Calculated properties

Within CHGNet 0.3.0 (machine-learned potential), CoNi5Cu4 [P4/mmm] (uniaxial [100] strain of -2.4%) is found to have an energy difference ΔE with respect to the unstrained lattice of 3.348 meV per atom and a σ_uniaxial (tensile > 0) of -4.161 GPa. Within DFT (r2SCAN), Sm4Fe3B6 [C2/m] is found to have a Drude plasma frequency of 1.45 eV, a square root of the mean-square Fermi velocity of 2.13 ×10⁵ m/s, a bulk resistivity × electron mean free path of 52.4 ×10⁻¹⁶ Ω m², a minimum plasma energy ħω_p of 1.17 eV, a maximum plasma frequency of 1.71 eV and an electrical resistivity times electron mean free path (ρ·λ) for transport along the best axis of 39.5 ×10⁻¹⁶ Ω m². Within DFT (r2SCAN), CaCu2Al9 [I4_1/amd] is found to have a per-atom electron population of the occupied Cu(3d) states of 9.7, a mean energy of the filled copper 3d states measured from the Fermi level of -4.32 eV, a per-atom electron population of the occupied Al(3p) states of 2.3 and a mean energy of the filled aluminum 3p states measured from the Fermi level of -4.27 eV. Within DFT (r2SCAN), Mg5NiAg [P4/mmm] is found to have an E_f of -0.04 eV atom⁻¹.